YMgPt6 in P4/mmm
functional: r²SCAN
energy above the convex hull: 8 meV per atom
E_coh: 5.82 eV per atom
DOS at E_F: 0.85 per eV per atom
band value of the electronic specific heat coefficient: 16.00 mJ/(mol K²)
volumetric mass density: 16.46 g cm⁻³
SOC-corrected formation energy: -0.795 eV per atom

melt-quenched amorphous ZTO (Sn:Zn = 52:48)
functional: r2SCAN+rVV10
remark: a learned potential made the glass
vibrational entropy at 300 K: 2.56 k_B per atom
zero-point energy per atom: 64.2 meV per atom

triclinic GeN₂S₂O₈F₆ in P1̄, no. 2
functional: a learned potential, harmonic, at constant volume, on a structure that the potential relaxed and DFT didn't
harmonic vibrational heat capacity at T = 298 K using a machine-learning force field (MLFF): 332 J/(mol K)

α-beryllium sulphate (BeSO4)
functional: r²SCAN
heat capacity C_v at 50 K: 10.2 J/(mol K)
heat capacity C_v at 100 K: 28.8 J/(mol K)
heat capacity C_v at 200 K: 59.4 J/(mol K)
heat capacity C_v at 298 K: 83.4 J/(mol K)
heat capacity C_v at 600 K: 122.4 J/(mol K)
heat capacity C_v at 1000 K: 138.0 J/(mol K)
observed: heat capacity 85.7 J/(mol K) (tetragonal, single crystal, 298 K)

rhombohedral tin sesquioxide (Sn₂O₃) in R3̄, no. 148
functional: r2SCAN+rVV10
heat capacity C_v at 50 K: 19.5 J/(mol K)
heat capacity C_v at 100 K: 44.5 J/(mol K)
heat capacity C_v at 200 K: 79.5 J/(mol K)
heat capacity C_v at 298 K: 98.0 J/(mol K)
heat capacity C_v at 600 K: 116.5 J/(mol K)
heat capacity C_v at 1000 K: 121.5 J/(mol K)

AuSbO4 in Cc
functional: r²SCAN
vib. entropy (50 K): 7.8 J/(mol K)
vib. entropy (100 K): 30.6 J/(mol K)
vib. entropy (200 K): 78.6 J/(mol K)
vib. entropy (298 K): 119.4 J/(mol K)
vib. entropy (600 K): 208.2 J/(mol K)
vib. entropy (1000 K): 280.8 J/(mol K)

melt-quenched amorphous As-Te-Sb-Se (26 at.% Te, 24 at.% Sb and 20 at.% Se, balance As)
functional: r2SCAN+rVV10
remark: a learned potential made the glass
vibrational entropy at 300 K: 5.46 k_B per atom
zero-point energy per atom: 21.7 meV per atom

monoclinic NbCrSe₄S in P2₁/m, no. 11
functional: r2SCAN+rVV10
heat capacity C_v at 50 K: 42.7 J/(mol K)
heat capacity C_v at 100 K: 100.8 J/(mol K)
heat capacity C_v at 200 K: 147.7 J/(mol K)
heat capacity C_v at 298 K: 161.7 J/(mol K)
heat capacity C_v at 600 K: 171.5 J/(mol K)
heat capacity C_v at 1000 K: 173.6 J/(mol K)